With derived from AMSET without the carriers' screening of phonons (r²SCAN's bands fitted to HSE06's, with spin-orbit coupling), and from the phonons' Boltzmann equation (r²SCAN), we obtain for Ba3Ir(CN)3 [P6_3/m] a p-type zT_max at 600 K with κ_lat extrapolated from 300 K of 0.232.